formula  symmetry  theory  result
CoPSe  Pbca  r²SCAN shifted to the HSE06 gap  refractive index for 589 nm light polarised parallel to the a-axis 5.28; refractive index for 589 nm light polarised parallel to the b-axis 5.30; index of refraction for c-polarized light (589 nm) 5.26
orthorhombic barium disilicide  -  r²SCAN shifted to the HSE06 gap  refractive index for 589 nm light polarised parallel to the a-axis 3.75; refractive index for 589 nm light polarised parallel to the b-axis 4.49; index of refraction for c-polarized light (589 nm) 4.37
GaBiSeO6  P-31c, trigonal  r²SCAN shifted to the HSE06 gap  ordinary-ray index of refraction at a wavelength of 589 nm 2.21; index of refraction for c-polarized light (589 nm) 2.25
Ga2Ba3O6  I4/mmm, tetragonal  r²SCAN shifted to the HSE06 gap  ordinary-ray index of refraction at a wavelength of 589 nm 2.08; index of refraction for c-polarized light (589 nm) 2.00
RaSbO2I  Cmcm, orthorhombic  r²SCAN+rVV10 shifted to the HSE06 gap  refractive index for 589 nm light polarised parallel to the a-axis 2.12; refractive index for 589 nm light polarised parallel to the b-axis 2.08; index of refraction for c-polarized light (589 nm) 2.17
NbBaF6  R-3m, rhombohedral  r²SCAN shifted to the HSE06 gap  ordinary-ray index of refraction at a wavelength of 589 nm 1.43; index of refraction for c-polarized light (589 nm) 1.41
Ti2Ni2SrO7  Fmm2, orthorhombic  r²SCAN+U shifted to the HSE06 gap  refractive index for 589 nm light polarised parallel to the a-axis 2.28; refractive index for 589 nm light polarised parallel to the b-axis 2.22; index of refraction for c-polarized light (589 nm) 2.22
YHTe  P-6m2, hexagonal  r²SCAN shifted to the HSE06 gap  ordinary-ray index of refraction at a wavelength of 589 nm 3.35; index of refraction for c-polarized light (589 nm) 3.49
AgCaSbTe3  P21/m, monoclinic  r²SCAN shifted to the HSE06 gap+SOC  refractive index for 589 nm light polarised parallel to the b-axis 4.65; refractive index at 589 nm for light polarized almost perpendicular to the bc plane 4.71; n (λ = 589 nm, E at 9° to c) 5.55
Ca3GeTe4  Pmn21, orthorhombic  r²SCAN+rVV10 shifted to the HSE06 gap  refractive index for 589 nm light polarised parallel to the a-axis 3.26; refractive index for 589 nm light polarised parallel to the b-axis 3.64; index of refraction for c-polarized light (589 nm) 3.63
SrSb2S4  Cc, monoclinic  r²SCAN+rVV10 shifted to the HSE06 gap  n (λ = 589 nm, E at 56° to c) 3.12; refractive index for 589 nm light polarised parallel to the b-axis 3.22; 589 nm refractive index along an indicatrix axis inclined at 22° to a 3.34
Li3LaSb2  P-3m1  r²SCAN shifted to the HSE06 gap  ordinary-ray index of refraction at a wavelength of 589 nm 4.13; index of refraction for c-polarized light (589 nm) 3.37
8H hexagonal perovskite TaCrBa2O6  -  r²SCAN+U shifted to the HSE06 gap  ordinary-ray index of refraction at a wavelength of 589 nm 2.16; index of refraction for c-polarized light (589 nm) 2.19
FrTlSe2O8  R-3, rhombohedral  r²SCAN shifted to the HSE06 gap  ordinary-ray index of refraction at a wavelength of 589 nm 1.79; index of refraction for c-polarized light (589 nm) 1.81
CsC3ON3  P21/c, monoclinic  r²SCAN shifted to the HSE06 gap  refractive index for 589 nm light polarised parallel to the b-axis 1.51; 589 nm refractive index along an indicatrix axis inclined at 40° to a 1.76; n (λ = 589 nm, E at 35° to c) 1.95
SnThLi2Cl8  P-1, triclinic  r²SCAN+rVV10 shifted to the HSE06 gap  refractive index at 589 nm for light polarized at 31° to b 1.82; 589 nm refractive index along an indicatrix axis inclined at 38° to a 1.90; n (λ = 589 nm, E at 7° to c) 1.94